ScGe (#62) | r2SCAN | resistivity–mean free path product along the worst axis: 53.6 ×10⁻¹⁶ Ω m²
Ni2Zn (P-3m1) | r2SCAN | zinc electric field gradient (Vzz): 0.20 ×10²¹ V/m² | electric field gradient asymmetry η at the zinc nucleus: 0.00 | absolute value of the nuclear quadrupole coupling constant of zinc: 0.591 MHz | highest Zn NQR frequency: 0.177 MHz
KOs2O6 (P-1) | r2SCAN | formation energy per atom: -1.34 eV atom⁻¹
GeO2 (I-4m2) | r2SCAN | frequency of the most intense IR-active phonon: 845 1/cm | IR intensity of the most intense mode: 834 km/mol | ΣI_IR: 1740 km/mol | highest longitudinal-optic (LO) polar mode frequency: 968 1/cm
Ti–O glass (33.3 at.% Ti and 66.7 at.% O), oxygen-site fluorine | HSE06 (remark: this method failed its lab check; a learned potential made the glass) | std. dev. of the +1/0 charge transition level (above VBM, over sites): 0.24 eV
Au2Be (#139) | r2SCAN | calculated band gap: 0.00 eV
La3Ni2Si4 (#12) | r2SCAN | C46: 5.0 GPa
kesterite Ag2ZnGeS4 | r²SCAN + SOC | undoped Seebeck coefficient at 900 K: -615 μV/K
Tl2SbBi (I-42d) | SCAN | calculated band gap: 0.00 eV
Na3NpHf2N6 (#12) | r2SCAN | n(Np 6d) per atom summed over filled states: 2.0 | neptunium 6d band centre (filled states only, valence band top at zero): -3.47 eV | n(Np 5f) per atom summed over filled states: 3.7 | neptunium 5f band centre (filled states only, valence band top at zero): -1.73 eV | n(Hf 5d) per atom summed over filled states: 2.0 | hafnium 5d band centre (filled states only, valence band top at zero): -2.86 eV
CaPo (#225), temperature: 300, bands: hse06, carriers: holes, doping: 19 | r²SCAN's bands fitted to HSE06's (with spin-orbit coupling) | band gap used in the calculation (HSE06 with spin-orbit coupling): 1.26 eV
YSc5Al3 (#193) | r2SCAN | logarithmic volume derivative of the magnetic moment: 1.50 | modulus of hydrostatic compression: 68.4 GPa
Ni2AgSn2 (#156) | PBEsol | basal-plane ρλ: 12.08 10⁻¹⁶ Ω m² | (ρλ)_c: 21.05 10⁻¹⁶ Ω m² | Poisson's ratio (Voigt–Reuss–Hill average): 0.324 | longitudinal wave velocity of the polycrystalline aggregate: 4.558 km/s | polycrystalline shear wave velocity: 2.327 km/s | Debye temperature (elastic): 304.1 K
Ba2AuZn3Sn4 (#115) | r2SCAN | n(Sn 5s) per atom summed over filled states: 1.7 | mean energy of the filled tin 5s states measured from the Fermi level: -7.29 eV | n(Sn 5p) per atom summed over filled states: 3.5 | mean energy of the filled tin 5p states measured from the Fermi level: -2.55 eV
NiAl2O4 (I41/amd), Sc substituting for Ni, 1 in 4 | HSE06 | average DOS within approximately ±0.4 eV of the Fermi level: 0.020 states/eV per atom | electron spin polarization in an energy window around EF: -100 % | total spin moment per cell: 5 μ_B | maximum spin magnetic moment on a single atom: 1.693 μ_B
Ca2CdIBr5 (#8), -1.2% uniaxial deformation along [010] | vdW-DF-C09 | strain energy: 0.507 meV atom⁻¹ | uniaxial stress (tension positive): -0.453 GPa